First-principles data

KAlH4 [Pnma]
functional: DFT (r2SCAN)
vibrational entropy at 50 K: 15.0 J/(mol K)
vibrational entropy at 100 K: 40.8 J/(mol K)
vibrational entropy at 200 K: 81.0 J/(mol K)
vibrational entropy at 298 K: 111.6 J/(mol K)
vibrational entropy at 600 K: 180.6 J/(mol K)
vibrational entropy at 1000 K: 243.0 J/(mol K)

SrAu4ZnIn [I-4m2]
functional: DFT (r2SCAN)
formation energy relative to the convex hull: 30 meV per atom
cohesive energy per atom: 3.25 eV atom⁻¹
density of states at the Fermi level: 0.35 per eV per atom
bare linear specific-heat coefficient γ_b: 5.74 mJ/(mol K²)
mass density: 12.38 g/cm3
energy of formation including the spin-orbit interaction: -0.490 eV atom⁻¹

CuInO(PO4) [Pnma]
functional: DFT (r2SCAN)
isochoric heat capacity C_V at T = 50 K: 24.0 J/(mol K)
isochoric heat capacity C_V at T = 100 K: 60.0 J/(mol K)
isochoric heat capacity C_V at T = 200 K: 109.6 J/(mol K)
isochoric heat capacity C_V at T = 298 K: 139.2 J/(mol K)
isochoric heat capacity C_V at T = 600 K: 176.8 J/(mol K)
isochoric heat capacity C_V at T = 1000 K: 190.4 J/(mol K)

Ti3PN2 [P63/mmc]
functional: DFT (r2SCAN)
formation energy relative to the convex hull: 88 meV per atom
cohesive energy per atom: 6.15 eV atom⁻¹
density of states at the Fermi level: 0.64 per eV per atom
bare linear specific-heat coefficient γ_b: 9.00 mJ/(mol K²)
mass density: 5.01 g/cm3

MgRh5 [Cm]
functional: DFT (r2SCAN)
formation energy relative to the convex hull: 67 meV per atom
cohesive energy per atom: 4.94 eV atom⁻¹
density of states at the Fermi level: 1.17 per eV per atom
bare linear specific-heat coefficient γ_b: 16.50 mJ/(mol K²)
mass density: 10.61 g/cm3

NiIrSi2 [Pmc21]
functional: DFT (r2SCAN)
formation energy relative to the convex hull: 29 meV per atom
cohesive energy per atom: 5.89 eV atom⁻¹
density of states at the Fermi level: 0.31 per eV per atom
bare linear specific-heat coefficient γ_b: 2.92 mJ/(mol K²)
mass density: 9.71 g/cm3
energy of formation including the spin-orbit interaction: -0.598 eV atom⁻¹

Zr6PtP2 [P-62m]
functional: DFT (r2SCAN)
formation energy relative to the convex hull: 72 meV per atom
cohesive energy per atom: 6.19 eV atom⁻¹
density of states at the Fermi level: 0.64 per eV per atom
bare linear specific-heat coefficient γ_b: 13.59 mJ/(mol K²)
mass density: 7.64 g/cm3
energy of formation including the spin-orbit interaction: -1.018 eV atom⁻¹

Ba2Au4ZnSi3 [P-4m2]
functional: DFT (r2SCAN)
formation energy relative to the convex hull: 42 meV per atom
cohesive energy per atom: 3.83 eV atom⁻¹
density of states at the Fermi level: 0.37 per eV per atom
bare linear specific-heat coefficient γ_b: 8.8 mJ/(mol K²)
mass density: 9.36 g/cm3
energy of formation including the spin-orbit interaction: -0.528 eV atom⁻¹

D022 TiAl3
functional: PET-OMAD-S (machine-learned potential)
third-law entropy at 298.15 K: 91.24 J/(mol K)
experiment: standard entropy = 94.6 J/(mol K) (γ, 298 K)

Ga [Cmcm]
functional: DFT (r2SCAN)
formation energy relative to the convex hull: 81 meV per atom
cohesive energy per atom: 2.76 eV atom⁻¹
density of states at the Fermi level: 0.31 per eV per atom
bare linear specific-heat coefficient γ_b: 0.72 mJ/(mol K²)
mass density: 6.39 g/cm3
experiment: Ga (Cmce): cohesive energy = 2.82 eV per atom (sublimation energy), Sommerfeld coefficient = 0.596 mJ/(mol K²); Ga (orthorhombic, Cmce): density = 5.904 g/cm³ (302.8 K, solid)

PtNiO2, film, in (11-20) orientation,, about 7 Å thick (on the ordered crystal's own axes), with Hg for the outermost Ni
functional: PBEsol+DMFT
electronic heat capacity coefficient: 7.800 mJ/(mol K²)

Ti2Ni2Rh [P4/mbm]
functional: DFT (r2SCAN)
formation energy relative to the convex hull: 95 meV per atom
cohesive energy per atom: 5.33 eV atom⁻¹
density of states at the Fermi level: 0.96 per eV per atom
bare linear specific-heat coefficient γ_b: 11.35 mJ/(mol K²)
mass density: 7.91 g/cm3

La2CoPtO6 [P21/c]
functional: r²SCAN+U
isochoric heat capacity C_V at T = 50 K: 38 J/(mol K)
isochoric heat capacity C_V at T = 100 K: 95 J/(mol K)
isochoric heat capacity C_V at T = 200 K: 168 J/(mol K)
isochoric heat capacity C_V at T = 298 K: 203 J/(mol K)
isochoric heat capacity C_V at T = 600 K: 236 J/(mol K)
isochoric heat capacity C_V at T = 1000 K: 244 J/(mol K)

Rb2ZnH4 [Pnma]
functional: DFT (r2SCAN)
vibrational entropy at 50 K: 32.9 J/(mol K)
vibrational entropy at 100 K: 74.9 J/(mol K)
vibrational entropy at 200 K: 132.3 J/(mol K)
vibrational entropy at 298 K: 173.6 J/(mol K)
vibrational entropy at 600 K: 263.2 J/(mol K)
vibrational entropy at 1000 K: 340.9 J/(mol K)

HfZrNi2Si4 [P4mm]
functional: PBEsol+DMFT
electronic heat capacity coefficient: 10.720 mJ/(mol K²)

ScAl7N8 [Cm]
functional: DFT (r2SCAN)
isochoric heat capacity C_V at T = 50 K: 10 J/(mol K)
isochoric heat capacity C_V at T = 100 K: 53 J/(mol K)
isochoric heat capacity C_V at T = 200 K: 163 J/(mol K)
isochoric heat capacity C_V at T = 298 K: 246 J/(mol K)
isochoric heat capacity C_V at T = 600 K: 349 J/(mol K)
isochoric heat capacity C_V at T = 1000 K: 379 J/(mol K)

InMoN2 [R-3m]
functional: PBEsol+DMFT
electronic heat capacity coefficient: 6.948 mJ/(mol K²)

HfNi2As2(11-20) surface [P-3m1], 3.9 Å film
functional: PBEsol+DMFT
electronic heat capacity coefficient: 18.440 mJ/(mol K²)

Pt3In2 with 5/12 of the Pt sublattice occupied by Cu and 2/8 of the In sublattice by Zn
functional: DFT (r2SCAN)
remark: it fails the test of stability
relative volume of formation: -1.68 %
formation energy relative to the pure elements: -0.383 eV/atom
energy above the convex hull of competing phases: 0.079 eV/atom

Y3NiPt2 [P21/m]
functional: DFT (r2SCAN)
formation energy relative to the convex hull: 0.0 meV per atom
cohesive energy per atom: 5.76 eV atom⁻¹
density of states at the Fermi level: 0.63 per eV per atom
bare linear specific-heat coefficient γ_b: 9.00 mJ/(mol K²)
mass density: 9.21 g/cm3
energy of formation including the spin-orbit interaction: -1.008 eV atom⁻¹

Sc2NiSi3 [Fmmm]
functional: DFT (r2SCAN)
formation energy relative to the convex hull: 31 meV per atom
cohesive energy per atom: 5.22 eV atom⁻¹
density of states at the Fermi level: 0.46 per eV per atom
bare linear specific-heat coefficient γ_b: 6.42 mJ/(mol K²)
mass density: 3.97 g/cm3

Cs4IrO4 [C2/m]
functional: DFT (r2SCAN)
vibrational entropy at 50 K: 70.2 J/(mol K)
vibrational entropy at 100 K: 154.8 J/(mol K)
vibrational entropy at 200 K: 268.2 J/(mol K)
vibrational entropy at 298 K: 344.7 J/(mol K)
vibrational entropy at 600 K: 491.4 J/(mol K)
vibrational entropy at 1000 K: 603.0 J/(mol K)

In(TeO3)F [P21/c]
functional: r²SCAN+rVV10
vibrational entropy at 50 K: 13.2 J/(mol K)
vibrational entropy at 100 K: 40.8 J/(mol K)
vibrational entropy at 200 K: 94.8 J/(mol K)
vibrational entropy at 298 K: 138.0 J/(mol K)
vibrational entropy at 600 K: 229.8 J/(mol K)
vibrational entropy at 1000 K: 303.0 J/(mol K)

tetragonal Sr2NiWO6
functional: r²SCAN+U
vibrational entropy at 50 K: 18 J/(mol K)
vibrational entropy at 100 K: 64 J/(mol K)
vibrational entropy at 200 K: 155 J/(mol K)
vibrational entropy at 298 K: 228 J/(mol K)
vibrational entropy at 600 K: 381 J/(mol K)
vibrational entropy at 1000 K: 503 J/(mol K)